Calculated properties

According to PBEsol, Ca6Mg2O (Fm-3m) has a frequency of the lowest Γ-point optical mode (negative values denote imaginary frequencies) of 41.68 cm-1, a mean coefficient of linear thermal expansion at T = 300 K of 20.79 ppm/K, a mean Gruneisen parameter ⟨γ⟩ (300 K) of 1.329, an isobaric heat capacity Cp at T = 300 K of 225.18 J/(mol K) and an entropy at 298.15 K of 322.11 J/(mol K). At the PET-OMAD-S (machine-learned potential) level, cubic Sn2Sc6O (Fm-3m) shows a frequency of the lowest Γ-point optical mode (negative values denote imaginary frequencies) of 110.0 cm-1, a mean coefficient of linear thermal expansion at T = 300 K of 12.01 ppm/K, a mean Gruneisen parameter ⟨γ⟩ (300 K) of 1.489, an isobaric heat capacity Cp at T = 300 K of 209.70 J/(mol K) and an entropy at 298.15 K of 266.76 J/(mol K).